Computed values

copper vanadium selenide (No. 44) | GGA-PBEsol | conventional cell volume 638.0 Å³ | number of atoms in the cell 32 | volume per atom 19.94 Å³